Calculated properties

GGA-PBEsol run on Nb4CN3 (space group P2/m) finished: conventional cell volume (Z = 1) = 84.38 Å³
PET-OMAD-S (machine-learned potential) run on CsKMgSe2 (space group I-4m2) finished: conventional cell volume = 337.8 Å³, number of atoms in the cell = 10
r2SCAN meta-GGA run on W7Si3 (space group R-3m) finished: conventional cell volume (hexagonal axes) = 443.7 Å³, number of atoms in the cell = 30, volume per atom = 14.79 Å³
HSE06 hybrid DFT run on LuTaN2 (space group P63/mmc) finished: conventional cell volume (Z = 2) = 92.20 Å³
r2SCAN+rVV10 run on Ta3MoSe2 (space group P4mm) finished: conventional cell volume (Z = 1) = 111.5 Å³
PET-OMat-S (machine-learned potential) run on Cs2Sn2Cl3Br3 (space group P-4m2) finished: conventional cell volume = 385.6 Å³, number of formula units Z = 1
r2SCAN meta-GGA run on Fr2PtF5 (space group P4/mmm) finished: conventional cell volume (Z = 1) = 187.3 Å³
DFT-LDA run on 1T-titanium(IV) telluride (space group P-3m1) finished: conventional cell volume = 73.94 Å³, number of atoms in the cell = 3, volume per atom = 24.65 Å³
GGA-PBEsol run on TiPdNi2Si8 (space group Cmmm) finished: conventional cell volume (24 atoms) = 348.2 Å³
DFT-LDA run on NaZnAsO4 (space group I-4) (remark: doubtful: it relaxed to a cell whose proportions differ from the given one's by over 8%) finished: conventional cell volume = 184.7 Å³, number of formula units Z = 2, volume per atom = 13.19 Å³
optB86b-vdW run on BiGeTe3 (space group R-3) finished: conventional cell volume (hexagonal axes, Z = 6) = 1005 Å³
r2SCAN+U+rVV10 run on Tl2CoCl4 (space group Pnma) finished: conventional cell volume (Z = 4) = 785.1 Å³, volume per atom = 28.04 Å³
r2SCAN meta-GGA run on Sn7Ge (space group I-42m) finished: conventional cell volume = 424.8 Å³, number of formula units Z = 2
r2SCAN meta-GGA run on B2NP (space group P-4m2) finished: conventional cell volume (8 atoms) = 68.90 Å³, volume per atom = 8.612 Å³
HISS run on A15 Nb3Al (space group Pm-3n) finished: conventional cell volume = 137.5 Å³, number of atoms in the cell = 8
MS0 run on Zr2VC3 (space group I4/mmm) finished: conventional cell volume (12 atoms) = 141.4 Å³
MACE-MPA-0 (machine-learned potential) run on HfSnO4 (space group Cmmm) finished: conventional cell volume = 152.3 Å³, number of formula units Z = 2
SevenNet-0 (machine-learned potential) run on TaNiGe (space group Imm2) finished: conventional cell volume (12 atoms) = 173.7 Å³, volume per atom = 14.48 Å³
GGA-PBEsol run on CaCdLaAg (space group P4mm) finished: conventional cell volume = 106.0 Å³, number of atoms in the cell = 4, volume per atom = 26.49 Å³
r2SCAN+rVV10 run on In3SbTe6 (space group P21/m) finished: conventional cell volume = 651.8 Å³, number of atoms in the cell = 20
DFT-LDA run on Ba2Hf3S8 (space group C2/m) finished: conventional cell volume = 665.0 Å³, number of formula units Z = 2
r2SCAN meta-GGA run on Li2Fe3N3 (space group Cmcm) finished: conventional cell volume (32 atoms) = 317.1 Å³, volume per atom = 9.910 Å³
r2SCAN meta-GGA run on Ga4Al3As7 (space group R3m) finished: conventional cell volume (hexagonal axes, Z = 3) = 957.9 Å³
r2SCAN+D4 run on AgC4N3 (silver(I) tricyanomethanide) (space group Ima2) finished: conventional cell volume = 481.5 Å³, number of atoms in the cell = 32
r2SCAN meta-GGA run on Mg4MnTaN6 (space group Cm) finished: conventional cell volume = 299.0 Å³, number of formula units Z = 2
MACE-MPA-0 (machine-learned potential) run on GdCo2IrPt2 (space group Imma) finished: conventional cell volume = 399.0 Å³, number of atoms in the cell = 24
r2SCAN meta-GGA run on FeCo3 (space group P-6m2) finished: conventional cell volume (Z = 1) = 43.90 Å³
rVV10 run on InSb5Te9 (space group Cm) finished: conventional cell volume = 1017 Å³, number of atoms in the cell = 30
r2SCAN meta-GGA run on Ca4Ag2ZnGa (space group R-3m) finished: conventional cell volume (hexagonal axes, Z = 3) = 592.8 Å³, volume per atom = 24.70 Å³
PET-OMAD-S (machine-learned potential) run on RbCdBiBr3Cl3 (space group P1) finished: conventional cell volume = 315.7 Å³, number of formula units Z = 1
r2SCAN meta-GGA run on RuHgZn2 (space group Fm-3m) finished: conventional cell volume (16 atoms) = 241.1 Å³
PET-MAD-S 1.6 (machine-learned potential) run on galena (lead monosulfide) finished: conventional cell volume (Z = 4) = 214.3 Å³